Simulation summary

formula & symmetry & functional & result \\
\hline
cubic CuZnH$_{3}$ & Pm$\bar{3}$m, no. 221 & RPBE & unit-cell volume 45.68 Å³; number of formula units Z 1 \\
monoclinic Sc$_{8}$Si$_{3}$C$_{3}$ & C2, no. 5 & HSE06 & unit-cell volume (Z = 2) 481.5 Å³ \\
tetragonal CaBe$_{2}$N$_{2}$ & I4/mcm, no. 140 & r2SCAN & cell volume V 209.4 Å³; number of formula units Z 4 \\
rhombohedral Ta$_{5}$Mo$_{2}$ & R$\bar{3}$m, no. 166 & PBEsol & unit cell volume (hexagonal axes) 353.6 Å³; number of atoms in the cell 21 \\